Simulation summary

the LaYO₃ (001)/SrAs (10-10) interface was studied in r2SCAN+rVV10, where its interface separation energy equals 1.19 J/m2, its minimum distance across the interface d_min equals 2.34 Å and its interface dipole Δ equals 0.271 eV.
Within HSEsol, Mg3Y3ZnSi2 [P-62m] is found to have a computed band gap Eg of 0.00 eV.
the copper indium gallium selenide Cu₂InGaSe₄ [I-4, tetragonal] was studied in r2SCAN, where its electron polaron coupling constant α equals 0.099, its Eb (electron polaron) equals 2.6 meV, its m*_pol (electron) equals 0.052 m0, its hole polaron coupling constant (Froehlich alpha) equals 0.344, its hole polaron binding energy equals 9.2 meV and its average LO phonon energy equals 27 meV.
Within r2SCAN, Au₂CuGeSe₄ [I-4, tetragonal] is found to have a Vzz(Cu) of -0.94 ×10²¹ V/m², a Cu-site field-gradient asymmetry parameter of 0.00, a magnitude of e²qQ/h at the Cu site of 4.98 MHz, a highest NQR transition frequency for Cu of 2.49 MHz, a Vzz(Ge) of -0.27 ×10²¹ V/m² and a Ge-site field-gradient asymmetry parameter of 0.00.
Within r2SCAN shifted to the HSE06 gap, K2HoNpO6 [Fm-3m] is found to have a photon energy at which the direct absorption coefficient reaches 10 μm⁻¹ of 3.99 eV, a direct absorption coefficient at 589 nm of 0.00 per μm and an ideal PCE at 0.5 μm absorber thickness (direct transitions only) of 0.2 %.
the magnesium palladium platinum arsenide MgPdPt₄As [P4/mmm, tetragonal] was studied in r2SCAN, where its shortest Pt–As distance equals 2.52 Å and its shortest Mg–Pd distance equals 2.79 Å.
Within r2SCAN, the cobalt tantalum sulfide CoTa₄S₈ [P6₃/mmc, hexagonal] is found to have a volume of 17.8 Å³ per atom.
Within r2SCAN, PrAuIn [P-62m] is found to have a plasma frequency of 3.07 eV, a root-mean-square Fermi velocity of 4.30 ×10⁵ m/s, a ρλ of 23.6 ×10⁻¹⁶ Ω m², a minimum plasma energy ħω_p of 2.22 eV, a Drude plasma energy (maximum over directions) of 4.30 eV and an electrical resistivity times electron mean free path (ρ·λ) for transport along the best axis of 12.6 ×10⁻¹⁶ Ω m².
Si substituting for Ga (site 1 of 3) in La2InGa4Al3 [P-4m2] (1 in 12) was studied in r2SCAN, where its unit cell dimension a equals 4.538 Å, its lattice parameter c equals 10.40 Å, its mean dopant-site bond length (CN = 4) equals 2.559 Å and its lattice volume change on a per-atom basis equals -0.078 %.
Within r2SCAN, CdSc3(BO3)4 [R32] is found to have a magnetisation μ0M of 0.054 T and a spin polarisation at the Fermi level of -99 %.
Within r2SCAN, the tantalum zirconium carbide Ta₂ZrC₃ [P4/nmm, tetragonal] is found to have a volume of 11.7 Å³ per atom.
FeCaTeO₆ [P312, trigonal] was studied in r2SCAN+U, where its 300 K effective density of valence-band states NV equals 1.4e+20 cm⁻³, its ΔE to next VB (same spin) equals 0.90 eV and its absolute energy difference between the majority- and minority-spin VBMs equals 0.79 eV.
Within r2SCAN, Ni3Pd3Sn2 [Pmmm] is found to have an imaginary part of the interband dielectric function at 3 eV of 11 and an imaginary part of the interband dielectric function at 5 eV of 6.6.
Within r2SCAN+rVV10, YSnOSe2 [P4/nmm] is found to have a shear modulus of 28.9 GPa, an elastic modulus of 74.1 GPa, a Poisson coefficient of 0.28, a ρ_calc of 5.70 g cm⁻³, a bulk modulus of elasticity of 50.0 GPa and a universal anisotropy index (5G_V/GR + KV/KR − 6) of 2.7.
Within r2SCAN+U, MnZnTeO₆ [P-31c, trigonal] (at 300 K) is found to have a κL along a in a single 100 nm grain of 6.5 W/mK, a phonon thermal conductivity in the b direction inside one 100 nm grain of 6.5 W/mK and an intragrain lattice thermal conductivity along c for a grain size of 100 nm of 3.6 W/mK.
Within r2SCAN+rVV10, SrTeO3·H2O [P21/c] is found to have a volume of 13.5 Å³ per atom.
AmBiO₂Cl₂ [P4mm, tetragonal] was studied in r2SCAN, where its magnetisation μ0M equals 0.63 T.
Within HSE06 with spin–orbit coupling, valence-band holes in thallium palladium oxide TlPd₃O₄ [Fm-3m, cubic] is found to have a 600 K Seebeck coefficient when doped to 1e+18 carriers per cubic centimeter of 706 μV K⁻¹, a 600 K Seebeck coefficient when doped to 1e+19 carriers per cubic centimeter of 508 μV K⁻¹, a 600 K Seebeck coefficient when doped to 1e+20 carriers per cubic centimeter of 312 μV K⁻¹ and a 600 K Seebeck coefficient when doped to 1e+21 carriers per cubic centimeter of 136 μV K⁻¹.
A random solid solution of CuAl₀.₂₅In₀.₇₅Te₂ [I-42d, tetragonal] was studied in HSE06, where its computed energy gap including spin-orbit interaction equals 1.12 eV and its computed bowing parameter b of the energy gap equals 0.24 eV.
Within r2SCAN, the (100) grossite monocalcium dialuminate surface (a half-occupied layer of CaO termination above AlO₂) is found to have a specific surface energy of 1.29 J/m2.
Lu2Ge2O7 [P41212] (at 600 K) was studied in r2SCAN, where its median heat-carrier MFP equals 23 nm, its v_median of heat-carrying phonons equals 2.6 km/s and its median τ of heat-carrying phonons equals 7.1 ps.
Within PET-OMat-S (machine-learned potential), Y4Hf3 [I4/mmm] is found to have an E_f of 0.13 eV/atom.
chalcopyrite cadmium germanium diphosphide [I-42d, tetragonal] was studied in r2SCAN with spin–orbit coupling, where its 900 K conductivity-to-relaxation-time ratio (undoped) equals 0.0019 ×10¹⁸ per Ω m s.
ReMoLaBaO₆ [C2/m, monoclinic] was studied in HSE06, where its computed min. direct gap equals 2.33 eV, its ρ_calc equals 8.27 g cm⁻³ and its ΔE vs. competing phases equals 172 meV atom⁻¹.